1. KMgBe3F9 (R3): DFT (r2SCAN) volume of the conventional unit cell (hexagonal axes, Z = 3) 598.1 Å³